Simulation summary

amorphous Si₀.₂₉Te₀.₃₉S₀.₃₂ by r²SCAN+rVV10 (remark: a learned potential made the glass) -> vibrational entropy (300 K) 4.22 k_B per atom, zero-point energy (ZPE) 40.9 meV per atom
amorphous Zr₀.₇₅Al₀.₁₅Ta₀.₁O₁.₉₇₅ by r²SCAN+rVV10 (remark: a learned potential made the glass) -> vibrational entropy (300 K) 2.18 k_B per atom, zero-point energy (ZPE) 71.7 meV per atom
amorphous Ta₀.₈₉Y₀.₁₁O₂.₃₉ by r²SCAN+rVV10 (remark: a learned potential made the glass) -> vibrational entropy (300 K) 2.49 k_B per atom, zero-point energy (ZPE) 70.7 meV per atom
amorphous Zr50Bi30Pb20 oxide by r²SCAN+rVV10 (remark: a learned potential made the glass) -> vibrational entropy (300 K) 2.98 k_B per atom, zero-point energy (ZPE) 57.1 meV per atom
amorphous Si₀.₂₇Se₀.₇₃ by r²SCAN+rVV10 (remark: a learned potential made the glass) -> vibrational entropy (300 K) 4.38 k_B per atom, zero-point energy (ZPE) 37.2 meV per atom
amorphous Ge₀.₁₆Si₀.₂₄Se₀.₁₆S₀.₄₄ by r²SCAN+rVV10 (remark: a learned potential made the glass) -> vibrational entropy (300 K) 3.64 k_B per atom, zero-point energy (ZPE) 45.9 meV per atom
amorphous Si₀.₆Zn₀.₄O₁.₆ by r²SCAN+rVV10 (remark: a learned potential made the glass) -> vibrational entropy (300 K) 2.08 k_B per atom, zero-point energy (ZPE) 90.0 meV per atom
amorphous Hf₀.₉₃Si₀.₀₇O₂ by r²SCAN+rVV10 (remark: a learned potential made the glass) -> vibrational entropy (300 K) 2.42 k_B per atom, zero-point energy (ZPE) 69.9 meV per atom
amorphous Si72B28 oxide by r²SCAN+rVV10 (remark: a learned potential made the glass; the cells have voids) -> vibrational entropy (300 K) 1.66 k_B per atom, zero-point energy (ZPE) 112 meV per atom
amorphous Ga83Zr17 oxide by r²SCAN+rVV10 (remark: a learned potential made the glass) -> vibrational entropy (300 K) 2.29 k_B per atom, zero-point energy (ZPE) 70.6 meV per atom
amorphous Ge₀.₄₂Te₀.₂₉Se₀.₂₉ by r²SCAN+rVV10 (remark: a learned potential made the glass) -> vibrational entropy (300 K) 5.18 k_B per atom, zero-point energy (ZPE) 23.8 meV per atom
amorphous Sn₀.₇₈Si₀.₂₂O₂ by r²SCAN+rVV10 (remark: a learned potential made the glass) -> vibrational entropy (300 K) 2.21 k_B per atom, zero-point energy (ZPE) 76.5 meV per atom
amorphous ZrLaOxNy (Zr:La = 92:8, O:N = 88:12) by r²SCAN+rVV10 (remark: a learned potential made the glass) -> vibrational entropy (300 K) 2.31 k_B per atom, zero-point energy (ZPE) 67.0 meV per atom
amorphous Ta53Zr47 by r2SCAN (remark: a learned potential made the glass; some cells are partly ordered) -> vibrational entropy (300 K) 4.88 k_B per atom, zero-point energy (ZPE) 23.3 meV per atom
amorphous Ga40Sn36Zn24 oxide by r²SCAN+rVV10 (remark: a learned potential made the glass) -> vibrational entropy (300 K) 2.43 k_B per atom, zero-point energy (ZPE) 67.7 meV per atom
amorphous CH (atomic ratio C:H = 60:40, 1.812 g/cc) by r²SCAN+rVV10 (remark: a learned potential made the glass) -> vibrational entropy (300 K) 0.661 k_B per atom, zero-point energy (ZPE) 224 meV per atom
amorphous Sn₀.₁₄Ge₀.₁₇Se₀.₆₉ by r²SCAN+rVV10 (remark: a learned potential made the glass) -> vibrational entropy (300 K) 5.00 k_B per atom, zero-point energy (ZPE) 26.4 meV per atom
amorphous Si55C45 at 2.680 g/cm³ by r²SCAN+rVV10 (remark: a learned potential made the glass) -> vibrational entropy (300 K) 1.42 k_B per atom, zero-point energy (ZPE) 93.0 meV per atom
amorphous SiYOxNy (Si:Y = 72:28, O:N = 77:23) by r²SCAN+rVV10 (remark: a learned potential made the glass) -> vibrational entropy (300 K) 1.79 k_B per atom, zero-point energy (ZPE) 94.8 meV per atom
amorphous Si59Al41 oxide by r²SCAN+rVV10 (remark: a learned potential made the glass) -> vibrational entropy (300 K) 1.71 k_B per atom, zero-point energy (ZPE) 99.4 meV per atom
amorphous La₀.₃₈Nb₀.₃₄Hf₀.₂₈O₁.₉₈ by r²SCAN+rVV10 (remark: a learned potential made the glass) -> vibrational entropy (300 K) 2.65 k_B per atom, zero-point energy (ZPE) 63.5 meV per atom
amorphous In₀.₄₂Si₀.₃Mg₀.₁₄Zn₀.₁₄O₁.₅₁ by r²SCAN+rVV10 (remark: a learned potential made the glass) -> vibrational entropy (300 K) 2.29 k_B per atom, zero-point energy (ZPE) 76.7 meV per atom
amorphous Co90Zr10 by r2SCAN (remark: a learned potential made the glass) -> vibrational entropy (300 K) 3.72 k_B per atom, zero-point energy (ZPE) 34.7 meV per atom
amorphous SiYCaOxNy (Si:Y:Ca = 74:15:11, O:N = 52:48) by r²SCAN+rVV10 (remark: a learned potential made the glass) -> vibrational entropy (300 K) 1.68 k_B per atom, zero-point energy (ZPE) 97.3 meV per atom